Simulation summary

Crystal; Symmetry; Method; Result
AgHfVO₅; C2/c, No. 15; r²SCAN; "cell volume V (Z = 4) 456.0 Å³; volume per atom 14.25 Å³"
Ag₄Ta₃NbO₁₂; Im3̄m, No. 229; SevenNet-l3i5 (machine-learned potential); cell volume V (40 atoms) 513.8 Å³
RuGe₂; Cmce, No. 64; BLYP; cell volume V (Z = 8) 425.3 Å³
CsK₂I₃; P3̄m1, No. 164; vdW-DF-cx; cell volume V (6 atoms) 286.4 Å³
CaGe₂O₅; C2/c, No. 15; r²SCAN; "cell volume V 1403 Å³; number of formula units Z 16"
C₁₂H₈Br₂CuN₂O₅; P1̄, No. 2; r2SCAN+rVV10; "cell volume V (60 atoms) 667.2 Å³; volume per atom 11.12 Å³"
ThZnAsN; P4/nmm, No. 129; r2SCAN+rVV10; cell volume V (Z = 2) 149.0 Å³
Sn₅Te₇; C2/m, No. 12; r2SCAN+rVV10; "cell volume V 779.0 Å³; number of atoms in the cell 24"
InBiSe2; R3m; optB88-vdW; "cell volume V (hexagonal axes) 368.2 Å³; number of formula units Z 3; volume per atom 30.68 Å³"
BaCaDy2Se4S; Cmcm; PBE; cell volume V (36 atoms) 1014 Å³
skutterudite CeRu₄P₁₂; -; optB88-vdW; "cell volume V 535.8 Å³; number of atoms in the cell 34; volume per atom 15.76 Å³"
Nb₂Co₂GeSi; R3m, No. 160; r²SCAN; "cell volume V (hexagonal axes) 268.4 Å³; number of formula units Z 3; volume per atom 14.91 Å³"
BaSF; C2/m, No. 12; PBEsol; "cell volume V 265.8 Å³; number of formula units Z 4"
ZnTlP; P63/mmc; r2SCAN+rVV10; cell volume V (Z = 2) 138.1 Å³
Cs₂PbF₂I₄; I4/mmm, No. 139; PBEsol; "cell volume V 713.1 Å³; number of atoms in the cell 18"
CuTi₂Sb₃; P4̄m2, No. 115; r²SCAN; "cell volume V 118.4 Å³; number of formula units Z 1"
TiBNP; P-6m2; LDA; cell volume V (4 atoms) 46.45 Å³
lithium titanyl phosphate; Pna2₁, No. 33; r²SCAN; "cell volume V 842.9 Å³; number of formula units Z 8"
Cs2NaBiI6; Fm-3m; r²SCAN; "cell volume V 1888 Å³; number of formula units Z 4"
WRuO₄; Cmmm, No. 65; r²SCAN; cell volume V (Z = 2) 131.0 Å³
Ba₂Cu₂Cd₂S₅; C2/m, No. 12; r²SCAN; "cell volume V (22 atoms) 509.3 Å³; volume per atom 23.15 Å³"
Ti₅Ge₃; P6₃/mcm, No. 193; r²SCAN; cell volume V (Z = 2) 256.3 Å³
Mg₃Pd₃SnSb₂; I4̄m2, No. 119; r²SCAN; cell volume V (18 atoms) 374.4 Å³
Ga₃AlPAs₃; R3m, No. 160; r²SCAN; cell volume V (hexagonal axes, 24 atoms) 531.5 Å³
Na2ZnSiTe4; I-4; PET-OMAD-S (machine-learned potential); "cell volume V (Z = 2) 512.0 Å³; volume per atom 32.00 Å³"
Ti₄AuAg; Cmmm, No. 65; PBEsol; cell volume V (12 atoms) 198.6 Å³
Ba₇I₂F₁₂; P6̄, No. 174; r²SCAN; cell volume V (21 atoms) 437.0 Å³
RaGaO₆I; P312, No. 149; PBEsol; "cell volume V 138.4 Å³; number of atoms in the cell 9"
SnGePb; P3m1, No. 156; LDA; cell volume V (12 atoms) 364.6 Å³
SrSeF₆; C2/m, No. 12; HSE06; cell volume V (16 atoms) 324.1 Å³
AuBi₂; Pa3̄, No. 205; r2SCANh; cell volume V (12 atoms) 336.2 Å³
vanadyl hydroxide; Pmc2₁, No. 26; r2SCAN+rVV10; "cell volume V 99.48 Å³; number of formula units Z 2"